Calculated properties

Within r²SCAN+rVV10, BaPdSe2 [Cmcm] is found to have a distance between the nearest palladium and selenium atoms of 2.49 Å and a distance between the nearest barium and selenium atoms of 3.25 Å.
Electrons in Al1 Ca1 Ga1 Se4 [P4/nbm] was studied in r²SCAN with spin–orbit coupling, where its 600 K Seebeck coefficient when doped to 1e+18 carriers per cubic centimeter equals -546 μV K⁻¹, its 600 K Seebeck coefficient when doped to 1e+19 carriers per cubic centimeter equals -355 μV K⁻¹, its 600 K Seebeck coefficient when doped to 1e+20 carriers per cubic centimeter equals -200 μV K⁻¹ and its 600 K Seebeck coefficient when doped to 1e+21 carriers per cubic centimeter equals -87 μV K⁻¹.
Hf2 O9 V2 [Cmce] was studied in r²SCAN+U, where its average volume per atom equals 14.4 Å³/atom.
C16H14OS [Pc] was studied in r²SCAN+rVV10 shifted to the HSE06 gap, where its index of refraction at 589 nm for light polarized 3° from the c-axis equals 1.70, its refractive index nb at 589 nm equals 1.88 and its index of refraction at 589 nm approximately perpendicular to the bc-plane equals 2.10.
Within DFT-r2SCAN, In1 Ir2 La3 Mg3 [P-62m] is found to have an unscreened Drude ħω_p of 2.93 eV, a minimum principal-axis bare plasma energy ħω_p,min of 2.25 eV, an energy of the lowest-lying plasmon of 12.32 eV, a localised surface plasmon Q factor (−ε1/ε2) for 633 nm light of 0.18, an opaque-surface solar absorptance α_sol of 40 % and a T_vis of a 10 nm film of 22 %.
niobium(V) oxide [P2_1/m] was studied in r²SCAN+rVV10, where its phonon free energy at 50 K equals 72 meV per atom, its phonon free energy at 100 K equals 71 meV per atom, its phonon free energy at 200 K equals 62 meV per atom, its phonon free energy at 298 K equals 46 meV per atom, its phonon free energy at 600 K equals -37 meV per atom and its phonon free energy at 1000 K equals -202 meV per atom.
O2 Sc2 Sn1 [I4/mmm] was studied in DFT-r2SCAN, where its average interband ε₂ between 800 and 2500 nm equals 1.0.
SiH4 [C2/c] (at 6 GPa) was studied in MACE-MPA-0+D3(BJ) (machine-learned potential) (remark: doubtful: it relaxed to a cell whose proportions differ from the given one's by over 8%), where its average volume per atom equals 8.8 Å³/atom.
Within r²SCAN+rVV10, ordered Hf0.5Ti0.5S2 [P2/m] (at T = 300 K) is found to have a single-grain lattice thermal conductivity κl (a axis, 100 nm grain) of 2.1 W/(m K), an intragranular κ_lat along the b axis (grain size 100 nm) of 4.0 W/(m K) and a c-axis κph within one 100 nm crystallite of 0.75 W/(m K).
Within r²SCAN+rVV10, I-42d MgGeAs2(101) on I-42d CuInSe2(101), fit 2 (remark: this method missed its lab check) is found to have a valence band offset (MgGeAs2 relative to CuInSe2) of 0.13 eV and a conduction band offset (MgGeAs2 relative to CuInSe2) of 1.33 eV.
A dilute Cu solute in S2 Sc4 Se1 [R-3m] was studied in DFT-r2SCAN (remark: it replaces Se), where its heat of solution ΔH_sol at the solubility limit equals 0.54 eV and its change in volume on solute incorporation equals -2.8 Å³ per solute atom.
As2 Eu1 Hf1 O8 [C2] was studied in DFT-r2SCAN, where its n(Eu 5d) per atom summed over filled states equals 0.7, its occupied Eu 5d band centre relative to the VBM equals -6.70 eV, its n(Eu 4f) per atom summed over filled states equals 7.0, its occupied Eu 4f band centre relative to the VBM equals -0.07 eV, its n(Hf 5d) per atom summed over filled states equals 1.5 and its occupied Hf 5d band centre relative to the VBM equals -7.71 eV.
Electrons in Ge1 N4 Si1 Zn2 [I-42m] was studied in r²SCAN with spin–orbit coupling, where its highest power factor normalised by the relaxation time at 300 K equals 2.1 ×10¹⁰ W/(m K² s), its highest power factor normalised by the relaxation time at 600 K equals 5.9 ×10¹⁰ W/(m K² s) and its highest power factor normalised by the relaxation time at 900 K equals 11 ×10¹⁰ W/(m K² s).
Within DFT-r2SCAN, a-ZrO2 with a largely disordered Tc3Ca overlayer, with 2 O/nm² at the interface (remark: a learned potential made the glass; this method failed its lab check) is found to have an effective work function of 3.527 eV.
ordered Ga0.25Al0.75N [Pm] was studied in DFT-r2SCAN, where its G-modulus equals 127 GPa, its Young's modulus equals 317 GPa, its Poisson ratio (ν) equals 0.25, its calculated density equals 4.03 g/cm³, its bulk modulus equals 207 GPa and its universal anisotropy equals 0.06.
Ni(110) (Fm-3m)/Si2CN4(100) (Aea2) was studied in r²SCAN+rVV10 (remark: this method failed a lab check: work of separation), where its work of separation equals 1.92 J m-2.